Calculated properties

We ran r²SCAN on K<sub>2</sub>Cr<sub>3</sub>O<sub>10</sub> (P2<sub>1</sub>/c) and found that its energy above hull is 17 meV/atom, its cohesive energy is 4.63 eV/atom and its density is 2.73 g/cm³.

When the Ca<sub>2</sub>SnO<sub>2</sub>S<sub>2</sub> (111) surface (C2/m) (O termination above S, from the bulk band edges) is calculated with r²SCAN, the surface electron affinity is 2.66 eV.

When a neutral oxygen vacancy in cubic scandium oxide (O-rich) is calculated with r²SCAN, the unrelaxed formation energy is 7.06 eV and the change of net moment is 0.0 μB.

When Cu<sub>3</sub>CS<sub>4</sub> (I-42m) is calculated with PET-MAD-S 1.6 (machine-learned potential), the volume is 15.3 Å³ per atom.

When V<sub>2</sub>CrGe<sub>6</sub> (C222) is calculated with r²SCAN, the magnetisation is 0.18 T and the spin polarisation at Fermi level is -48 %.

We ran r2SCAN+D3(BJ) on C<sub>20</sub>H<sub>14</sub>N<sub>2</sub>S<sub>6</sub> (P2<sub>1</sub>/c) (at 1.5 GPa) and found that its lowest optical phonon at the zone centre (negative if imaginary) is 38.82 cm⁻¹.

When K<sub>3</sub>NaZn<sub>2</sub>Sn<sub>2</sub> (Pm) is calculated with r²SCAN, the energy above hull is 21 meV/atom, the cohesive energy is 1.86 eV/atom, the density is 3.17 g/cm³ and the formation energy with spin-orbit coupling is -0.228 eV/atom.

We ran r2SCAN+rVV10 on SrHgRe<sub>2</sub>O<sub>8</sub> (C2/m) and found that its field gradient Vzz (Sr) is 3.55 ×10²¹ V/m², its field gradient's asymmetry (Sr) is 0.02, its quadrupole coupling size (Sr) is 26.2 MHz and its highest NQR line (Sr) is 4.36 MHz.

When Hf(10-11)/Pr<sub>2</sub>O<sub>2</sub>Te(103) is calculated with r2SCAN+rVV10 (remark: this method failed a lab check: work of separation), the work of separation is 1.81 J/m².

When a WB<sub>2</sub>/N-terminated diamond(111) Schottky contact is calculated with r2SCAN with HSE06 band edges (remark: this method failed its lab check), the electron barrier is 2.92 eV and the hole barrier is 2.38 eV.

We ran SevenNet-l3i5 (machine-learned potential) on MgScZn<sub>2</sub> (Fm-3m) and found that its volume is 17.9 Å³ per atom.

When NiRuF<sub>6</sub> (R-3) is calculated with r²SCAN, the formation energy is -2.09 eV per atom.

We ran r²SCAN on MgNi<sub>2</sub>Si (P6<sub>3</sub>/mmc) and found that its resistivity times mean free path along worst axis is 10.6 ×10⁻¹⁶ Ω m².

We ran r2SCAN + SOC on Li<sub>2</sub>H<sub>4</sub>TeO<sub>6</sub> (C2/c) and found that its valence spin splitting is 0.00 meV, its valence spin splitting coefficient α is 0.00 eV Å, its conduction spin splitting is 0.00 meV and its conduction spin splitting coefficient α is 0.00 eV Å.

When Sn<sub>3</sub>Si<sub>6</sub>C (Cm) is calculated with TASK, the electron effective mass is 0.26 electron masses.

We ran r2SCAN+rVV10 on Na<sub>4</sub>Ho<sub>3</sub>YSe<sub>8</sub> (R-3m) and found that its electron mass (in the ab plane) is 0.47 m_e and its electron mass (along c) is 0.69 m_e.

When AgCd<sub>2</sub>InSe<sub>4</sub> (I-42m) is calculated with HSE, the theoretical least direct gap is 1.19 eV and the theoretical band gap with spin-orbit coupling is 1.11 eV.

We ran r²SCAN on Ti<sub>4</sub>GaC<sub>2</sub>Se (P-6m2) and found that its mean interband ε2 from 800 to 2500 nm is 35.

When BaMg<sub>2</sub>Bi<sub>2</sub>O<sub>8</sub> (R-3) is calculated with evGW@r2SCAN, the theoretical band gap is 3.33 eV.

When a neutral N vacancy in rock-salt MnN (Fm-3m) (N-rich) is calculated with r²SCAN, the unrelaxed formation energy is 0.92 eV and the change of net moment is 0.0 μB.

When hexagonal close-packed thulium is calculated with r²SCAN, the site moments without 4f moments (Tm) is 0.34 μB.

When Ba3NdIrO6 (R-3c) is calculated with r²SCAN, the electron effective mass is 0.99 electron masses.

We ran r²SCAN on TiNiRhIn (I-4m2) and found that its resistivity times mean free path along worst axis is 52.1 ×10⁻¹⁶ Ω m².

When BaYCuS<sub>3</sub> (Cmcm) is calculated with r²SCAN, the lattice thermal conductivity in its best direction at 300 K by the Boltzmann equation in r2SCAN is 3.49 W/(m K).

We ran PBEsol, at the ground state's structure on Ca3Al2Hf2SiO12 (I41/acd) and found that its estimated depth of Ce³⁺'s 5d level below the conduction band is 0.77 eV.

We ran r²SCAN on Ba<sub>3</sub>FeN<sub>3</sub> (P6<sub>3</sub>/m) and found that its energy above hull is 0.0 meV/atom and its density is 5.36 g/cm³.

When VS<sub>2</sub>H (R3m) is calculated with rMS-RPBEl, the electron effective mass is 0.96 electron masses.

When TiRhNi<sub>2</sub> (I4/mmm) is calculated with MACE-MPA-0 (machine-learned potential), the bulk modulus is 206 GPa.

We ran HSE on high-temperature Ba<sub>3</sub>Y(BO<sub>3</sub>)<sub>3</sub> and found that its electronic permittivity is 3.05, its refractive index is 1.75, its birefringence is 0.018, its reflectance below the gap is 0.074 and its electronic polarisability is 22.3 Å³ per formula unit.

When RbGeBiI<sub>6</sub> (P312) is calculated with r²SCAN, the volume is 47.7 Å³ per atom.

When rhombohedral lacunar spinel GaMo<sub>4</sub>Se<sub>8</sub> is calculated with r²SCAN, the nearest neighbours (Ga–Se) is 2.42 Å and the nearest neighbours (Mo–Se) is 2.45 Å.

When KCuZrSe<sub>3</sub> (Cmcm) is calculated with HSE06 + SOC, the undoped Seebeck coefficient (a, 600 K) is -37 μV/K, the undoped Seebeck coefficient (a, 900 K) is -69 μV/K, the undoped Seebeck coefficient (c, 600 K) is 832 μV/K and the undoped Seebeck coefficient (c, 900 K) is 608 μV/K.